First-principles data

Cr$_{2}$RbF$_{6}$ [Imma] / r²SCAN+U / ρ 3.61 g cm⁻³
InCuTe$_{2}$ [I-42d], at 3 GPa / DFT (PBEsol) / G$_{H}$ 20.62 GPa / VRH-averaged elastic modulus E 55.95 GPa / single-crystal elastic constant C11 81.83 GPa / single-crystal elastic constant C12 57.64 GPa / single-crystal elastic constant C13 56.57 GPa; vs experiment: InCuTe2 (chalcopyrite, I-42d) at ambient pressure: Young's modulus 64 GPa (ultrasound)
Li$_{2}$GeWO$_{6}$ [R3] / an optimally tuned hybrid with spin-orbit coupling / calculated band gap 5.07 eV
cubic BAs [F-43m], +2.4% uniaxial strain along [001] / GFN1-xTB (tight binding) / strain energy 5.801 meV atom⁻¹ / uniaxial stress (+ tensile, − compressive) 5.962 GPa
L10 ZnPt, at 7.5 GPa / DFT-LDA / calculated band gap 0.00 eV
CuPb$_{4}$TlTe$_{5}$ [I-4] / r2SCAN meta-GGA / magnetic moment 0.00 Bohr magnetons per atom
TiSiC2 [P3m1] / AM05 / calculated band gap 1.04 eV
FeCuLa$_{2}$O$_{6}$ [Fm-3m] / r²SCAN+U / electron effective mass 0.82 m_0
Gd12Co4Cu3 [Immm] / r2SCAN meta-GGA / highest magnetic moment on any atom 7.19 μB / magnetic polarization J 2.20 T / abs((N_↑ − N_↓)/(N_↑ + N_↓)) at E$_{F}$ 16 %
GeO [Cmc2$_{1}$], at 2 GPa / HSE06 hybrid DFT / calculated band gap 2.50 eV
SnTi$_{3}$O [Pm-3m] / r2SCAN meta-GGA / ρ 6.21 g cm⁻³ / energy above the convex hull of competing phases 92 meV atom⁻¹ / cohesive energy (E$_{coh}$) 5.30 eV per atom / Fermi-level density of states 0.74 per eV per atom
AlGaHgTe$_{4}$ [I-4] / r²SCAN+rVV10 / E$_{form}$ -0.40 eV per atom